LaPd2In (#194), pair of In_Pd and Pd_In antisite defects, charge: 0 | r2SCAN meta-GGA | energy to exchange two nearby atoms: 1.25 eV